Simulation summary

We ran r2SCAN, static, by perturbation theory on C4KLaN8Si in P21212 and found that its static SHG d_max (parallel polarizations) is 1.23 pm/V and its powder-averaged static SHG coefficient is 0.904 pm/V.